Calculated properties

Compound, Symmetry, Functional, Result
Sc4Nb3Se, Cmmm, OFR2, unit cell volume 331.5 Å³; number of atoms in the cell 16
moganite (silica), -, r²SCAN, volume of the conventional unit cell 455.3 Å³; number of atoms in the cell 36
BaAg2O4, I41/a, r²SCAN+U, cell volume V 422.8 Å³; number of formula units Z 4; volume per atom 15.10 Å³
Hg₄SSe₃, Cm, Stillinger-Weber (force field), unit cell volume 437.5 Å³; number of formula units Z 2
Si₃Ge₂C, Pm, PET-OMat-S (machine-learned potential), unit cell volume 209.9 Å³; number of atoms in the cell 12
simple cubic Bi, Pm-3m, PET-OMat-S (machine-learned potential), cell volume V (1 atom) 35.29 Å³; volume per atom 35.29 Å³
titanium carbide (TiC), P6₃/mmc, PBE, volume of the unit cell (4 atoms) 48.56 Å³
Ca₃PbF₈, P4/mmm, PBE, volume of the unit cell 179.2 Å³; number of atoms in the cell 12; volume per atom 14.93 Å³
CdAl₂C, P6₃/mmc, MACE-MPA-0 (machine-learned potential), volume of the unit cell (8 atoms) 117.6 Å³
AcMgAgBiAs, P3m1, r²SCAN+rVV10, unit cell volume (5 atoms) 140.2 Å³; volume per atom 28.03 Å³
Ta₃O₇F, Cmm2, PBEsol, unit cell volume (22 atoms) 264.7 Å³
Hf₂SiGe, Amm2, r²SCAN, unit cell volume 139.5 Å³; number of formula units Z 2
AgCd, Pm3̄m, PBEsol, unit cell volume (2 atoms) 36.16 Å³
Cd3Zn2STe4, R3m, r²SCAN, unit cell volume (hexagonal axes) 918.3 Å³; number of formula units Z 3
BeCd₃Se₄, P4̄3m, r²SCAN+D4, volume of the conventional unit cell (8 atoms) 201.2 Å³
Nd₂MgSnO₆, P2₁/c, r²SCAN, unit cell volume (Z = 2) 253.0 Å³